Crystal; Symmetry; System; Method; (ρλ)_ab [10⁻¹⁶ Ω m²]; out-of-plane (c-axis) ρλ product [10⁻¹⁶ Ω m²]; ΔE vs. the undeformed cell [meV atom⁻¹]; Mean in-plane stress (negative in compression) [GPa]
V; Im-3m, cubic; +1% biaxial strain in the (001) plane; PBE; 3.583; 3.459; 1.713; 2.266